Task: estimate the PBEsol result for baddeleyite-type TiO₂ (P2₁/c).
Answer: unit cell volume 114.7 Å³ and number of formula units Z 4

Task: estimate the r2SCAN+rVV10 result for paraelectric BaAl₂O₄.
Answer: conventional cell volume 206.4 Å³ and number of atoms in the cell 14